Computed values

Q: What does r2SCAN+rVV10 give for KPrTe4 (space group P4/nbm)?
A: The bulk modulus is 29 GPa.

Task: estimate the r2SCAN+rVV10 result for intermetallic LiMoRuIn (space group F-43m, No. 216).
Answer: bulk modulus 172 GPa

Q: What does r²SCAN give for SrAu6Zn6 (space group Immm)?
A: The bulk modulus is 104 GPa.

Q: What does r²SCAN give for intermetallic FeCoGa (space group P-3m1, No. 164)?
A: The bulk modulus is 156 GPa.

Q: What does rigid-ion Morse (force field) give for Ca3SiO5 (space group I4/mcm)?
A: The bulk modulus is 97 GPa.

Q: What does GGA-PBEsol give for Sr3AlPO3 (space group P63/mmc, No. 194)?
A: The bulk modulus is 48 GPa.

Task: estimate the r2SCAN+rVV10 result for Ca2MgTe3 (space group P63/mcm).
Answer: bulk modulus 45 GPa

Q: What does SevenNet-0 (machine-learned potential) give for intermetallic LaCoZn (space group P-62m, No. 189)?
A: The bulk modulus is 73 GPa.

Task: estimate the r2SCAN+rVV10 result for HfSbS4 (space group C2/m).
Answer: bulk modulus 36 GPa

Q: What does r2SCAN+rVV10 give for C10H16CaCuO10 (space group P-1, No. 2)?
A: The bulk modulus is 22 GPa.

Q: What does GGA-PBEsol give for tantalum niobium indium carbide (TaNbInC) (space group P-3m1, No. 164)?
A: The bulk modulus is 181 GPa.

Task: estimate the r²SCAN result for intermetallic ThMg2 (space group Fd-3m, No. 227).
Answer: bulk modulus 51 GPa

Q: What does r²SCAN give for CaSb10O10S6 (space group C2/c, No. 15)?
A: The bulk modulus is 27 GPa.

Task: estimate the r2SCAN+U result for nickel palladium oxide (Ni2PdO4) (space group Cmmm, No. 65).
Answer: bulk modulus 144 GPa

Q: What does r²SCAN give for indium aluminum germanide (InAl2Ge2) (space group P-3m1, No. 164)?
A: The bulk modulus is 55 GPa.

Q: What does r²SCAN give for thorium cobalt germanide (ThCo2Ge2) (space group I4/mmm, No. 139)?
A: The bulk modulus is 143 GPa.